| compound | unit cell volume, lab-measured |
|---|---|
| Al2La (C15 (Cu2Mg type), Fd-3m, Z = 8, diffraction) | 547.3 Å³, or 22.81 Å³ per atom |
| Cd (hcp, P63/mmc, 2 atoms per cell, 293 K) | 43.16 Å³, or 21.58 Å³ per atom |